Formula & Space group & Theory & Result \\
\hline
N1 Sc4 & P2/m, #10 & r²SCAN & volume of the unit cell (Z = 5) 483.8 Å³; volume per atom 19.35 Å³ \\
Cu2 P2 Zr1 & P$\bar{3}$m1, #164 & r²SCAN & unit cell volume 77.00 Å³; number of atoms in the cell 5; volume per atom 15.40 Å³ \\
pyrite-type SnO$_{2}$ & - & rigid-ion Morse (force field) & cell volume V (Z = 4) 133.3 Å³; volume per atom 11.11 Å³ \\
Ta7 W1 & C2/m, #12 & PET-OMat-S (machine-learned potential) & unit cell volume (Z = 2) 287.6 Å³ \\
Mn2 O1 Ti4 & Fd$\bar{3}$m, #227 & r²SCAN & conventional cell volume (Z = 16) 1504 Å³ \\
Nb3 Ni4 V1 & I4mm, #107 & HSE06 & unit-cell volume 218.2 Å³; number of atoms in the cell 16 \\
Pt2 S1 Se4 Ta1 Te1 & Cm, #8 & r2SCAN+D3(BJ) & cell volume V (Z = 2) 398.5 Å³ \\
B1 In5 N6 & P3m1, #156 & PET-OMAD-S (machine-learned potential) & unit cell volume (Z = 1) 168.3 Å³; volume per atom 14.03 Å³ \\
V3Mo3Ge2Si & P-62m & SevenNet-0 (machine-learned potential) & unit cell volume 132.8 Å³; number of atoms in the cell 9 \\
Ca1 Ga1 In1 Pd2 & P4/nmm, #129 & PET-OMat-S (machine-learned potential) & unit cell volume (Z = 2) 209.9 Å³ \\
Bi6O4S5 & I4/mmm & r2SCAN+rVV10 & unit cell volume 609.0 Å³; number of formula units Z 2 \\
Hg2 Mg1 Te6 Zn3 & C2, #5 & PET-OMAD-S (machine-learned potential) & volume of the conventional unit cell 742.5 Å³; number of atoms in the cell 24; volume per atom 30.94 Å³ \\
InNaS & P4/mmm & LDA & cell volume V 75.99 Å³; number of atoms in the cell 3 \\
Au1 Er1 & Cmcm, #63 & r²SCAN & volume of the unit cell (Z = 4) 182.6 Å³; volume per atom 22.83 Å³ \\
Mo2 Si2 V1 & P4/mbm, #127 & r²SCAN & volume of the unit cell 138.8 Å³; number of formula units Z 2 \\
Cs2 Hg1 Se4 Si1 & I$\bar{4}$2m, #121 & HSE06 & conventional cell volume (16 atoms) 531.5 Å³ \\
Ag2 Na2 Se1 Te1 & P4mm, #99 & PBEsol & cell volume 137.7 Å³; number of formula units Z 1 \\
Ta3NbCr8 & P-4m2 & PBEsol & volume of the conventional unit cell 161.3 Å³; number of atoms in the cell 12; volume per atom 13.44 Å³ \\
Mn1 Te1 & P6$_{3}$/mmc, #194 & AM05 & unit cell volume (Z = 2) 85.72 Å³ \\
Pr2Mn2OsB5 & C2 & PBE & unit cell volume (20 atoms) 269.2 Å³ \\
Cr1 N3 Si1 Zr1 & P3m1, #156 & PBE & unit cell volume (6 atoms) 57.85 Å³ \\
Hf3 O8 Zr1 & P2/m, #10 & MACE-MPA-0 (machine-learned potential) & unit cell volume 154.6 Å³; number of formula units Z 1 \\
Ag & Fm$\bar{3}$m, #225 & GFN1-xTB (tight binding) & unit cell volume 75.64 Å³; number of atoms in the cell 4 \\
Cu1 La1 Pt2 Zn2 & Cccm, #66 & PBEsol & volume of the unit cell 409.1 Å³; number of atoms in the cell 24 \\